We ran r2SCAN meta-GGA on Ir3Cu (space group P4/mmm, no. 123) and found that its mass density is 19.55 g cm⁻³, its ΔE vs. competing phases is 63 meV/atom, its cohesive energy of the solid is 6.23 eV per atom and its density of states at the Fermi level is 0.65 per eV per atom.
When V4GaC2 (space group Cmcm, no. 63) is calculated with r2SCAN meta-GGA, the lattice parameter a is 3.044 Å, the cell length b is 9.899 Å and the length of lattice vector c is 10.40 Å.
We ran r2SCAN meta-GGA on Y3Au7Ge4 (space group C2/m, no. 12) and found that its V/N is 19.5 Å^3/atom.
We ran HSE06 hybrid DFT on In3GaAlSb5 (space group R3m) and found that its computed minimum direct band gap is 0.286 eV.
We ran HSE06 + SOC on hole transport in CdCON2H4Cl2 (space group P-1, no. 2) (remark: The holes are so heavy that they may hop rather than move in bands, which the calculation assumes) and found that its Seebeck coefficient at 900 K and a carrier concentration of 1e+18 cm⁻³ is 847 μV K⁻¹, its Seebeck coefficient at 900 K and a carrier concentration of 1e+19 cm⁻³ is 649 μV K⁻¹, its Seebeck coefficient at 900 K and a carrier concentration of 1e+20 cm⁻³ is 450 μV K⁻¹ and its Seebeck coefficient at 900 K and a carrier concentration of 1e+21 cm⁻³ is 252 μV K⁻¹.
When Fdd2 PdF4(110) on P63/m Si3N4(11-20) is calculated with r²SCAN+rVV10, the work of separation W_sep is 3.10 J m⁻², the closest atomic contact across the interface is 1.45 Å and the potential step due to the interface dipole is 1.40 eV.
We ran HSE06 + SOC on electrons as charge carriers in β-RuP4 and found that its Seebeck coefficient at 900 K and a carrier concentration of 1e+18 cm⁻³ is -727 μV K⁻¹, its Seebeck coefficient at 900 K and a carrier concentration of 1e+19 cm⁻³ is -529 μV K⁻¹, its Seebeck coefficient at 900 K and a carrier concentration of 1e+20 cm⁻³ is -335 μV K⁻¹ and its Seebeck coefficient at 900 K and a carrier concentration of 1e+21 cm⁻³ is -159 μV K⁻¹.
We ran PET-OMat-S (machine-learned potential) on NaLiTlSb (space group R3m, no. 160) (remark: without LO-TO splitting) and found that its highest-frequency Γ mode without LO–TO splitting is 334 1/cm.
We ran r2SCAN meta-GGA on LaMg2Zn4 (space group I4/mmm, no. 139) and found that its DOS at E_F is 0.38 per eV per atom.
We ran r²SCAN+rVV10 on Hg2NbF6 (space group P-31m, no. 162) and found that its D(E_F) with spin-orbit interaction is 0.06 per eV per atom.
We ran HSE06 + SOC on CaAu2GeSe4 (space group I222, no. 23) and found that its undoped Seebeck coefficient at 900 K in the density-of-states scattering model is -198 μV K⁻¹.
When Gd2FeC2 (space group C2/m, no. 12) is calculated with r2SCAN meta-GGA, the net magnetic moment μ is 0.00 Bohr magnetons per atom.
When SrY2ZnO5 (space group P2_1/m, no. 11) is calculated with r2SCAN meta-GGA, the mass density is 5.14 g cm⁻³, the ΔE vs. competing phases is 91 meV/atom and the cohesive energy of the solid is 5.95 eV per atom.
When Pd2AgAu (space group R3m, no. 160) is calculated with r2SCAN meta-GGA, the free-carrier plasma frequency is 5.47 eV, the rms electron group velocity at E_F is 5.26 ×10⁵ m/s, the ρ_0 × λ is 9.84 ×10⁻¹⁶ Ω m², the ω_p,min is 4.62 eV, the max. plasma freq. is 5.85 eV and the ρλ along the most favorable axis is 8.01 ×10⁻¹⁶ Ω m².
When Ni11Ge2Se4 (space group P-4m2, no. 115) is calculated with r²SCAN+rVV10, the barrier height for layer gliding is 9.25 meV Å⁻² and the barrier height for layer gliding (at the higher-barrier gap where there are two) is 9.25 meV Å⁻².
When Cs2Au2Hg (space group C2/c, no. 15) is calculated with r2SCAN meta-GGA, the ΔE_hull is 23 meV/atom, the cohesive energy of the solid is 2.05 eV per atom, the mass density is 7.83 g cm⁻³ and the formation energy E_f calculated with spin–orbit coupling (SOC) is -0.285 eV per atom.